First-principles data

Compound; Space group; Case; Functional; Remark; Result; observed
CsLiMgS2; I-4m2; neutral Li vacancy, 25-atom cell, from the pure elements; r2SCAN; -; formation energy 3.81 eV; -
Zr2Co2Zn; P4/mbm; -; r2SCAN+SOC; -; "magnetic anisotropy constant -0.68 MJ/m³; magnetic anisotropy energy -0.17 meV per magnetic atom"; -
HfTaPt4; C2/m; -; r2SCAN; -; "elastic constant (C11) 374 GPa; elastic constant (C12) 178 GPa; elastic constant (C13) 167 GPa; elastic constant (C22) 297 GPa; elastic constant (C23) 221 GPa; elastic constant (C33) 313 GPa"; -
LaYO3(100)/Ba2ZnO3(001) interface; -; -; r2SCAN+rVV10; -; "work of separation 1.21 J/m²; shortest distance across 2.33 Å; interface dipole 1.33 eV"; -
SbNS; P21/c; -; r2SCAN+rVV10; -; "nearest neighbours (N–N) 1.09 Å; nearest neighbours (Sb–S) 2.43 Å"; -
HfFe6Ge6; P6/mmm; -; r2SCAN; -; "vibrational free energy (50 K) 35 meV/atom; vibrational free energy (100 K) 32 meV/atom; vibrational free energy (200 K) 17 meV/atom; vibrational free energy (298 K) -9 meV/atom; vibrational free energy (600 K) -132 meV/atom; vibrational free energy (1000 K) -353 meV/atom"; -
C5H8ClN5O6; P-1; -; r2SCAN+rVV10; -; "electron mass (at 11° from the normal to the ab plane) 1.9 m_e; electron mass (at 9° from b) 4.9 m_e; electron mass (normal to the bc plane) 17 m_e"; -
Pt2BiSe3; R-3m; -; rVV10; -; density of states within about 0.4 eV of the Fermi level 0.477 states/eV per atom; -
YIrGe2; Immm; neutral Y vacancy, site 4i at 0 0 0.21, Y-rich; r2SCAN; -; "unrelaxed formation energy 4.58 eV; change of net moment 0.0 μB"; -
RbTlBe2F6; Imma; -; r2SCAN; -; "energy above hull 48 meV/atom; cohesive energy 4.67 eV/atom; density 4.61 g/cm³; formation energy with spin-orbit coupling -3.077 eV/atom"; -
W2Ir5Pd; Amm2; -; r2SCAN; -; volume 14.5 Å³ per atom; -
Re on GaN(10-10); -; -; r2SCAN with HSE06 band edges; this method failed its lab check; "electron barrier 1.10 eV; hole barrier 2.06 eV"; Re on GaN: Schottky barrier for electrons 0.82 eV
Cu2ZrSe3; C2/m; negative charge carriers (e⁻); HSE06+SOC; -; "Seebeck coefficient at 600 K (doping 1e+18 per cm³) -588 μV/K; Seebeck coefficient at 600 K (doping 1e+19 per cm³) -391 μV/K; Seebeck coefficient at 600 K (doping 1e+20 per cm³) -202 μV/K; Seebeck coefficient at 600 K (doping 1e+21 per cm³) -40 μV/K"; -
a-WO3; -; holes trapped by the film itself, mean over sites; HSE06; "this method failed its lab check; a learned potential made the glass"; effective correlation energy U (charge +1) -0.98 eV; -
a-Al27.3Ba8.8Si7.9O37N19; -; -; r2SCAN+rVV10; a learned potential made the glass; "mean Born charge (Al) 2.59 e; mean Born charge (Ba) 2.67 e; mean Born charge (N) -2.29 e; mean Born charge (O) -2.00 e; mean Born charge (Si) 2.97 e"; -
La4N2S3; Pnnm; negative charge carriers (e⁻); HSE06+SOC; -; "Seebeck coefficient at 900 K (doping 1e+18 per cm³) -646 μV/K; Seebeck coefficient at 900 K (doping 1e+19 per cm³) -448 μV/K; Seebeck coefficient at 900 K (doping 1e+20 per cm³) -254 μV/K; Seebeck coefficient at 900 K (doping 1e+21 per cm³) -80 μV/K"; -
TiVO4; C2221; -; r2SCAN+U; -; formation energy -2.85 eV per atom; -
RbLiCdSe2; I-4m2; -; r2SCAN; -; r2SCAN gap without the coupling 2.09 eV; -
NbMo3; Immm; -; MACE-MPA-0 (machine-learned potential); without LO-TO splitting; highest zone-center phonon 264 cm⁻¹; -
RbLiPb2Cl6; R3; -; r2SCAN+rVV10; -; "electrons per atom (filled shells, Rb 4p) 6.0; band centre from the valence band top (filled shells, Rb 4p) -9.42 eV; electrons per atom (filled shells, Pb 6s) 2.0; band centre from the valence band top (filled shells, Pb 6s) -6.21 eV; electrons per atom (filled shells, Pb 6p) 1.2; electrons per atom (filled shells, Cl 3p) 5.6"; -
V4Mn5Zn; P4/mmm; -; r2SCAN; -; "shear modulus 78.8 GPa; Young's modulus 186 GPa; Poisson ratio 0.18; density 6.62 g/cm³; hydrostatic bulk modulus 96.7 GPa; universal anisotropy index 0.19"; -
Co2FeSnO6; R3; -; HSE06; -; "computed least direct gap 3.32 eV; computed band gap with spin-orbit coupling 3.00 eV"; -
FeAl2; Cmcm; -; r2SCAN; -; "reflectance (450 nm) 50 %; reflectance (550 nm) 49 %; reflectance (633 nm) 49 %; reflectance (650 nm) 49 %"; -
C8H14O12Zn; P-1; -; r2SCAN+rVV10; -; "hole mass (at 14° from a) 7.3 m_e; hole mass (at 19° from the normal to the ab plane) 19 m_e"; -
La2ZrS5; Pnma; -; r2SCAN; -; formation energy -2.30 eV per atom; -
Hg2GeSe4; I-42m; -; r2SCAN; -; electron effective mass 0.12 electron masses; -
La12Ni6In; Im-3; -; r2SCAN; -; "interband ε2 (3 eV) 12; interband ε2 (5 eV) 6.3"; -
orthorhombic indium vanadate; -; mobile holes (h⁺); r2SCAN+SOC; -; "Seebeck coefficient at 300 K (doping 1e+18 per cm³) 611 μV/K; Seebeck coefficient at 300 K (doping 1e+19 per cm³) 415 μV/K; Seebeck coefficient at 300 K (doping 1e+20 per cm³) 238 μV/K; Seebeck coefficient at 300 K (doping 1e+21 per cm³) 126 μV/K"; -
MgGa2Te4; I-4; -; r2SCAN+rVV10 shifted to the HSE06 gap; -; "refractive index at long wavelengths 2.79; electronic permittivity 7.80; refractive index at 589 nm 3.19; birefringence at long wavelengths 0.019; birefringence at 589 nm 0.054; onset of direct absorption at 1 per μm 2.46 eV"; -
FePt3Zn2; P4/mmm; -; r2SCAN; -; "log moment slope with log volume 0.30; hydrostatic bulk modulus 197 GPa"; -
titanium(II) sulfide (TiS); P-6m2; (11-22)-oriented surface; r2SCAN; -; work function 3.07 eV; -
Ba2ScPaO6; Fm-3m; -; r2SCAN; -; "mean Bader charge (Ba) 1.59 e; mean Bader charge (Sc) 2.11 e; mean Bader charge (Pa) 2.87 e; mean Bader charge (O) -1.36 e"; -